First-principles data

BaSrZn2O2Te2 (P3m1) by HSE06 -> calculated band gap 2.96 eV